Calculations on C on S's site next to Mo on W's site in 2H-WS2 (P63/mmc) with HSE06 hybrid DFT (remark: shallow levels aren't counted) yield a highest stable charge of 0 e and a lowest stable charge of -2 e. With DD-RSH-CAM, we obtain for α-carbon monoxide (at 2 GPa) a calculated smallest direct gap of 11.64 eV. Calculations on orthorhombic BaSnS₂ (Pmn2₁) with r2SCAN+rVV10 shifted to the HSE06 gap yield a refractive index at 589 nm (along a) of 3.48, a refractive index at 589 nm (along b) of 3.08 and a refractive index at 589 nm (along c) of 2.73. Calculations on TiSnF6 (C2/c) with r2SCAN meta-GGA yield an elastic constant (C11) of 48.5 GPa, an elastic constant (C12) of 1.0 GPa, an elastic constant (C13) of 3.0 GPa, an elastic constant (C22) of 38.5 GPa, an elastic constant (C23) of 13.0 GPa and an elastic constant (C33) of 29.6 GPa. With r2SCAN meta-GGA, we obtain for a (111̄) slab of monoclinic ordered CdSiAs₀.₅P₁.₅ (C2) (outermost layer P, subsurface Cd, from the bulk band edges) a surface ionization energy of 5.40 eV. With HSE06 hybrid DFT, we obtain for monoclinic AgZnAsS₃ (Cc) a calculated least direct gap of 3.14 eV and a calculated band gap with spin-orbit coupling of 2.87 eV. With HSE06 with spin–orbit coupling, we obtain for MgAuO2 (Cmmm) a undoped conductivity over relaxation time (300 K) of 0.0045 ×10¹⁸ per Ω m s, a undoped conductivity over relaxation time (600 K) of 0.41 ×10¹⁸ per Ω m s and a undoped conductivity over relaxation time (900 K) of 2.1 ×10¹⁸ per Ω m s. Calculations on trigonal HfPt₄Se₉Te (P3m1) with r2SCAN+D3(BJ) yield a calculated band gap of 0.00 eV. Calculations on tetragonal CrNi₆As (P4/mmm) (on the lattice of CrNi6Sb) with r2SCAN meta-GGA (remark: doubtful) yield a density of states within about 0.2 eV of the Fermi level of 0.894 states/eV per atom and a spin polarisation near the Fermi level of 10.53 %. Calculations on tetragonal CrGeSbO₆ (P4₂nm) (at 300 K) with r2SCAN+U yield a lattice thermal conductivity of 34 W/(m K), an isotopically pure lattice thermal conductivity of 35 W/(m K), a lattice thermal conductivity in 100 nm grains of 16 W/(m K), a lattice thermal diffusivity of 12 mm²/s, an isochoric heat capacity of 2.81 MJ/(m³ K) and a heat capacity weighted anharmonic linewidth percent of frequency of 0.67. With r2SCAN meta-GGA, we obtain for gamma-Si3N4 (Fd-3m) (at 300 K) a frequency below which heat is carried (50%) of 178 cm-1 and a frequency below which heat is carried (90%) of 414 cm-1. With r2SCAN+rVV10 shifted to the HSE06 gap, we obtain for tetragonal NbOCl₃ (niobium oxide trichloride) (P4₂/mnm) a refractive index at 589 nm (across c) of 2.24 and a refractive index at 589 nm (along c) of 2.28. Calculations on Cs2AgTaS4 (Fddd) with r2SCAN+rVV10 yield a mean on site force constant (Cs) of 27 N/m, a mean on site force constant (Ag) of 66 N/m, a mean on site force constant (Ta) of 443 N/m and a mean on site force constant (S) of 134 N/m. Calculations on orthorhombic CuCrO₂ (copper(I) chromite) (Cmcm) (at 3 GPa) with AM05+U yield a net magnetic moment of 0.00 μB per atom. With r2SCAN meta-GGA, we obtain for monoclinic Ca₂Ni₂Ir (C2/c) an absorption of a small sphere in water (400 to 700 nm) of 18 μm²/μm³ and an absorption of a small sphere in water (700 to 1350 nm) of 5.6 μm²/μm³. With r2SCAN meta-GGA, we obtain for orthorhombic V₁₂Pt₃As (Pmmm) a states at the Fermi level per eV per atom of its element (V 3d) of 1.38, a states at the Fermi level per eV per atom of its element (Pt 5d) of 0.48, a states at the Fermi level per eV per atom of its element (As 4s) of 0.016 and a states at the Fermi level per eV per atom of its element (As 4p) of 0.11.